Computed values

compound  symmetry  system  functional  remark  result  measured
Y3Rh4Sn  R-3m  -  r²SCAN  -  real part of the dielectric function at 633 nm 0.10; imaginary relative permittivity (2nk) at 633 nm 11  -
monoclinic Mn3(PO4)2  P21/c, monoclinic  -  r²SCAN+U  -  mean Bader charge on manganese atoms 1.60 e; mean Bader charge on phosphorus atoms 3.87 e; mean Bader charge on oxygen atoms -1.57 e  -
orthorhombic HgZn4S4Te  Imm2, orthorhombic  -  HSE  -  ΔE_f -0.72 eV per atom  -
monoclinic Cu5Au7 intermetallic  C2/m, monoclinic  (40-1) surface plane  r²SCAN  -  γ_surf 1.05 J/m^2  -
orthorhombic tungsten cobalt boride W2CoB2(112) surface  Immm, orthorhombic  -  r²SCAN  -  adsorption energy of the undissociated N2 molecule with the r²SCAN meta-GGA -0.81 eV  -
marcasite-type FeP2  Pnnm  -  r²SCAN  -  density ρ 5.19 g cm⁻³; E_hull (compound itself excluded from the hull) -37 meV per atom; E_coh per atom 4.25 eV per atom  density 5.07 g/cm³ (X-ray)
NbAs (001) on a RuSi (100) substrate  -  -  r²SCAN+rVV10 with HSE06 band edges  this method failed a lab check: a barrier's change between two metals on one substrate  n-type Schottky barrier 0.429 eV  -
anti-CdI2-structured Ta2C (0001) covered by Ta (110)  -  -  r²SCAN+rVV10  -  work of separation (WoS) 5.80 J/m^2; W_ad (capped at 2γ_metal) 5.72 J/m^2; Young–Dupré contact angle 0 deg; interface distance d_int 2.43 angstrom  -
La6Ge2PS3  C2/m  -  r²SCAN+rVV10  -  color coordinate L* 60; a* 2; CIE b* -4; C*_ab 5  -
C18H24I2  P-1  -  r²SCAN+rVV10  -  ΔE_f -0.11 eV per atom  -
Fe2Sb2O7  C2/m  -  r²SCAN  not the ground state  lowest optical-branch frequency at the BZ center (negative for an imaginary mode) 75.73 1/cm  -
trigonal Al2PSb  P3m1, trigonal  pressure: 2 GPa  PBEsol on HSE06 bands + SOC  -  electron mobility averaged over all directions at 300 K 1598 cm² V⁻¹ s⁻¹; in-plane (basal) electron mobility at 300 K 1815 cm² V⁻¹ s⁻¹; μ_e along c at 300 K 1166 cm² V⁻¹ s⁻¹; isotropically averaged hole mobility (T = 300 K) 588.8 cm² V⁻¹ s⁻¹; μ_h (⊥ c, 300 K) 816.0 cm² V⁻¹ s⁻¹; hole drift mobility μ_p (∥ c, T = 300 K) 134.4 cm² V⁻¹ s⁻¹  -